r²SCAN gives LuMo6S8 (space group R-3) a plasma frequency of 1.51 eV, a √⟨v_F²⟩ of 2.12 ×10⁵ m/s, a product of electrical resistivity ρ and carrier mean free path λ of 46.8 ×10⁻¹⁶ Ω m², a lowest free-carrier plasma energy of 1.03 eV, a maximum plasma energy ħω_p of 2.17 eV and a ρ0λ along the best axis of 22.5 ×10⁻¹⁶ Ω m².
r²SCAN predicts that W₂Ni₆Ru (space group C2/m) has a plasma frequency of 3.29 eV, a √⟨v_F²⟩ of 2.62 ×10⁵ m/s, a product of electrical resistivity ρ and carrier mean free path λ of 13.2 ×10⁻¹⁶ Ω m², a lowest free-carrier plasma energy of 2.94 eV, a maximum plasma energy ħω_p of 3.74 eV and a ρ0λ along the best axis of 10.3 ×10⁻¹⁶ Ω m².